Simulation summary

crystal & space group & method & result \\
\hline
ZnFeP2O7 & P-1, #2 & r2SCAN+U & mean onsite force constant of the zinc atoms 133 N/m; mean onsite force constant of the iron atoms 168 N/m; mean onsite force constant of the phosphorus atoms 1006 N/m; mean onsite force constant of the oxygen atoms 363 N/m \\
MnP4O11 & P21/c, #14 & r2SCAN+U & mean onsite force constant of the manganese atoms 146 N/m; mean onsite force constant of the phosphorus atoms 1037 N/m; mean onsite force constant of the oxygen atoms 408 N/m \\
ScUS3 & Cmcm, #63 & r2SCAN & mean onsite force constant of the scandium atoms 131 N/m; mean onsite force constant of the uranium atoms 129 N/m; mean onsite force constant of the sulfur atoms 115 N/m \\
rhombohedral BiI3 & R-3 & r2SCAN+rVV10 & mean onsite force constant of the bismuth atoms 90 N/m; mean onsite force constant of the iodine atoms 48 N/m \\
HgIn4P4S & R3m, #160 & r2SCAN+rVV10 & mean onsite force constant of the mercury atoms 69 N/m; mean onsite force constant of the indium atoms 149 N/m; mean onsite force constant of the phosphorus atoms 168 N/m; mean onsite force constant of the sulfur atoms 109 N/m \\
TbCuS2 & P21/c, #14 & r2SCAN & mean onsite force constant of the terbium atoms 122 N/m; mean onsite force constant of the copper atoms 66 N/m; mean onsite force constant of the sulfur atoms 123 N/m \\
V-phase Nb4Ni4Si7 & - & r2SCAN & mean onsite force constant of the niobium atoms 211 N/m; mean onsite force constant of the nickel atoms 179 N/m; mean onsite force constant of the silicon atoms 182 N/m \\
BaS4O13 & C2/c & r2SCAN & mean onsite force constant of the barium atoms 83 N/m; mean onsite force constant of the sulfur atoms 1245 N/m; mean onsite force constant of the oxygen atoms 399 N/m \\
MgMnSiO5 & P-1, #2 & r2SCAN+U & mean onsite force constant of the magnesium atoms 137 N/m; mean onsite force constant of the manganese atoms 491 N/m; mean onsite force constant of the silicon atoms 673 N/m; mean onsite force constant of the oxygen atoms 300 N/m \\
LaV3O9 & C2221 & r2SCAN & mean onsite force constant of the lanthanum atoms 146 N/m; mean onsite force constant of the vanadium atoms 782 N/m; mean onsite force constant of the oxygen atoms 251 N/m \\
KNaNbOF5 & Pna21, #33 & r2SCAN & mean onsite force constant of the potassium atoms 40 N/m; mean onsite force constant of the sodium atoms 63 N/m; mean onsite force constant of the niobium atoms 687 N/m; mean onsite force constant of the oxygen atoms 270 N/m; mean onsite force constant of the fluorine atoms 122 N/m \\
gallium monoxide (GaO) & Imm2, #44 & r2SCAN & mean onsite force constant of the gallium atoms 276 N/m; mean onsite force constant of the oxygen atoms 234 N/m \\
YBiNi2O6 & R3 & r2SCAN+U & mean onsite force constant of the yttrium atoms 216 N/m; mean onsite force constant of the bismuth atoms 436 N/m; mean onsite force constant of the nickel atoms 189 N/m; mean onsite force constant of the oxygen atoms 179 N/m \\
Ba2CaIn2P4 & C2/m, #12 & r2SCAN+rVV10 & mean onsite force constant of the barium atoms 56 N/m; mean onsite force constant of the calcium atoms 77 N/m; mean onsite force constant of the indium atoms 130 N/m; mean onsite force constant of the phosphorus atoms 102 N/m \\
USb2O6 & C2/m & r2SCAN+rVV10 & mean onsite force constant of the uranium atoms 646 N/m; mean onsite force constant of the antimony atoms 288 N/m; mean onsite force constant of the oxygen atoms 201 N/m \\
K2MgV2O7 & P42/mnm, #136 & r2SCAN & mean onsite force constant of the potassium atoms 37 N/m; mean onsite force constant of the magnesium atoms 198 N/m; mean onsite force constant of the vanadium atoms 829 N/m; mean onsite force constant of the oxygen atoms 256 N/m \\